HSE06 run on tungstenite (WS2) in #194, Re_W–N_S center (remark: shallow levels aren't counted) finished: q (only stable state) = 0 e
HSE06 run on zinc-blende ZnS in #216, Na_Zn–Cl_S center (remark: shallow levels aren't counted) finished: q (only stable state) = 0 e
HSE06 run on wurtzite ZnO in #186, Si_Zn–S_O center (remark: shallow levels aren't counted) finished: q (only stable state) = 2 e
HSE06 run on diamond cubic Si, Li_i–Al_Si center (remark: shallow levels aren't counted) finished: q (only stable state) = 0 e
HSE06 run on α-SnO, V_Sn–V_O center (remark: shallow levels aren't counted) finished: q (only stable state) = 0 e
HSE06 run on zinc-blende Si0.5Ge0.5, O_i–B_Si center, ordered alloy phase (remark: shallow levels aren't counted) finished: q (only stable state) = -1 e
HSE06 run on zinc-blende CdTe in #216, In_Cd–As_Te center (remark: shallow levels aren't counted) finished: q (only stable state) = 0 e